DFT results

| Formula | Symmetry | Functional | Result |
|---|---|---|---|
| In6WO12 (indium tungsten oxide) | R-3 | CHGNet 0.3.0 (machine-learned potential) | conventional cell volume (hexagonal axes, 57 atoms) 730.8 Å³; volume per atom 12.82 Å³ |
| GaAlS3 (gallium aluminum sulfide) | Cm | PW91 | conventional cell volume (20 atoms) 392.3 Å³; volume per atom 19.61 Å³ |